First-principles data

- CaGa$_{2}$As$_{2}$ (R$\bar{3}$m), sulfur-for-arsenic substitution (S$_{As}$): DD-RSH-CAM transition level above valence band (+1/0) 0.37 eV, transition level below conduction band (+1/0) 0.01 eV
- SrFeTeO$_{6}$ (P$\bar{3}$1c): r²SCAN+U mean Bader basin volume (Sr) 17.7 Å³, mean Bader basin volume (Fe) 7.0 Å³, mean Bader basin volume (Te) 8.6 Å³, mean Bader basin volume (O) 15.1 Å³
- ScV(PO$_{4}$)$_{2}$ (C2/m): r²SCAN+U rms displacement along one axis at 0 K (Sc) 0.043 Å, rms displacement along one axis at 0 K (V) 0.038 Å, rms displacement along one axis at 0 K (P) 0.039 Å, rms displacement along one axis at 0 K (O) 0.055 Å
- AlB2-type HfB$_{2}$: PBEsol elastic constant C33 469 GPa, elastic constant C44 276 GPa, elastic constant C66 277 GPa
- Mg$_{16}$MoAl$_{12}$ (R3m): r²SCAN formation energy 0.01 eV/atom
- scheelite-type BaWO$_{4}$(001) slab, t$_{film}$ = 6.3 Å: HSE06@PBE surface ionization energy 7.94 eV
- Sr2AuHg3 (Imm2): WC formation energy -0.64 eV/atom
- Cs$_{2}$(NO$_{2}$)(NO$_{3}$) (Ima2): r²SCAN formation energy -1.03 eV/atom
- La$_{3}$NiAg (C2/m): r²SCAN electrons per atom (filled shells, La 5d) 2.4, band centre from the Fermi level (filled shells, La 5d) -1.41 eV, electrons per atom (filled shells, La 4f) 0.2, band centre from the Fermi level (filled shells, La 4f) -1.28 eV, electrons per atom (filled shells, Ni 3d) 8.8, band centre from the Fermi level (filled shells, Ni 3d) -2.08 eV
- Na$_{2}$O$_{2}$·8H$_{2}$O(10$\bar{1}$) slab (C2/c), 2 H termination above H, from the bulk band edges: HSE06 surface electron affinity 0.19 eV
- Ag$_{3}$Au$_{3}$Zn$_{2}$ (Cmcm): r²SCAN interband ε2 (0.5 eV) 124, interband ε2 (0.75 eV) 70, interband ε2 (1 eV) 40, interband ε2 (1.25 eV) 23, interband ε2 (1.5 eV) 15, interband ε2 (2 eV) 7.3
- CoCuNiSi$_{3}$ (R3m): BLYP density of states within about 0.4 eV of the Fermi level 0.446 states/eV per atom